Simulation summary

r²SCAN gives Sc5Ir6Al (Immm) a reflectivity (450 nm) of 35 %, a reflectivity (550 nm) of 53 %, a reflectivity (633 nm) of 60 % and a reflectivity (650 nm) of 61 %.

r²SCAN predicts that PbLaPaO2 (I4mm) has a reflectivity (450 nm) of 40 %, a reflectivity (550 nm) of 39 %, a reflectivity (633 nm) of 37 % and a reflectivity (650 nm) of 37 %.

r²SCAN predicts that Pd₂Zn₃Al₂ (C2/m) has a reflectivity (450 nm) of 56 %, a reflectivity (550 nm) of 60 %, a reflectivity (633 nm) of 61 % and a reflectivity (650 nm) of 62 %.

r²SCAN predicts that YScPtGa (Amm2) has a reflectivity (450 nm) of 42 %, a reflectivity (550 nm) of 55 %, a reflectivity (633 nm) of 58 % and a reflectivity (650 nm) of 58 %.

r²SCAN predicts that YMgCu2Ga2 (P-3m1) has a reflectivity (450 nm) of 46 %, a reflectivity (550 nm) of 44 %, a reflectivity (633 nm) of 56 % and a reflectivity (650 nm) of 62 %.

r²SCAN predicts that Ti₂Pd₃Au₄ (C2/m) has a reflectivity (450 nm) of 61 %, a reflectivity (550 nm) of 56 %, a reflectivity (633 nm) of 54 % and a reflectivity (650 nm) of 54 %.

r²SCAN predicts that ThCr2Si2-type SrPd₂Sb₂ has a reflectivity (450 nm) of 46 %, a reflectivity (550 nm) of 44 %, a reflectivity (633 nm) of 47 % and a reflectivity (650 nm) of 47 %.

r²SCAN predicts that ScTi₂PtN (I4/mcm) has a reflectivity (450 nm) of 42 %, a reflectivity (550 nm) of 52 %, a reflectivity (633 nm) of 58 % and a reflectivity (650 nm) of 58 %.

r2SCAN+rVV10 gives NiNTe (P2₁/c) a reflectivity (450 nm) of 40 %, a reflectivity (550 nm) of 33 %, a reflectivity (633 nm) of 38 % and a reflectivity (650 nm) of 38 %.

r²SCAN gives Sc₃BSb (Pm-3m) a reflectivity (450 nm) of 43 %, a reflectivity (550 nm) of 41 %, a reflectivity (633 nm) of 48 % and a reflectivity (650 nm) of 49 %.

r²SCAN predicts that Sr₂Ag₃Zn₄Sn (P-4m2) has a reflectivity (450 nm) of 64 %, a reflectivity (550 nm) of 73 %, a reflectivity (633 nm) of 69 % and a reflectivity (650 nm) of 68 %.

r²SCAN gives YAg₂Al₅ (Immm) a reflectivity (450 nm) of 66 %, a reflectivity (550 nm) of 64 %, a reflectivity (633 nm) of 63 % and a reflectivity (650 nm) of 63 %.

r²SCAN gives Nb₁₀Ga₃Sn₃ (Fmm2) a reflectivity (450 nm) of 51 %, a reflectivity (550 nm) of 53 %, a reflectivity (633 nm) of 54 % and a reflectivity (650 nm) of 54 %.

r²SCAN predicts that Ni₄Pt₅Ag (P4/mmm) has a reflectivity (450 nm) of 64 %, a reflectivity (550 nm) of 67 %, a reflectivity (633 nm) of 70 % and a reflectivity (650 nm) of 71 %.

r²SCAN gives YTiZn4 (F-43m) a reflectivity (450 nm) of 41 %, a reflectivity (550 nm) of 48 %, a reflectivity (633 nm) of 49 % and a reflectivity (650 nm) of 52 %.

r²SCAN predicts that Mg₂NbIr₂ (Cmmm) has a reflectivity (450 nm) of 60 %, a reflectivity (550 nm) of 60 %, a reflectivity (633 nm) of 60 % and a reflectivity (650 nm) of 60 %.

r²SCAN gives Sr₂Rh₇P₆ (P-42₁m) a reflectivity (450 nm) of 50 %, a reflectivity (550 nm) of 51 %, a reflectivity (633 nm) of 51 % and a reflectivity (650 nm) of 51 %.

r²SCAN gives Th2CuAuAl6 (P4mm) a reflectivity (450 nm) of 58 %, a reflectivity (550 nm) of 55 %, a reflectivity (633 nm) of 58 % and a reflectivity (650 nm) of 59 %.

r²SCAN gives Cu5AuAl2 (Pbam) a reflectivity (450 nm) of 51 %, a reflectivity (550 nm) of 48 %, a reflectivity (633 nm) of 71 % and a reflectivity (650 nm) of 77 %.

r²SCAN predicts that YFeRuP₂ (I-4m2) has a reflectivity (450 nm) of 42 %, a reflectivity (550 nm) of 45 %, a reflectivity (633 nm) of 45 % and a reflectivity (650 nm) of 46 %.

r²SCAN predicts that YSc₂Au₄Zn (R-3m) has a reflectivity (450 nm) of 43 %, a reflectivity (550 nm) of 57 %, a reflectivity (633 nm) of 68 % and a reflectivity (650 nm) of 69 %.

r²SCAN predicts that Ag₇Ga₂Al₂ (Imm2) has a reflectivity (450 nm) of 63 %, a reflectivity (550 nm) of 62 %, a reflectivity (633 nm) of 63 % and a reflectivity (650 nm) of 64 %.

r²SCAN predicts that Y5Mg4Zn (P4/mmm) has a reflectivity (450 nm) of 52 %, a reflectivity (550 nm) of 53 %, a reflectivity (633 nm) of 54 % and a reflectivity (650 nm) of 54 %.

r²SCAN gives MgRu5Ga6 (Immm) a reflectivity (450 nm) of 44 %, a reflectivity (550 nm) of 49 %, a reflectivity (633 nm) of 53 % and a reflectivity (650 nm) of 54 %.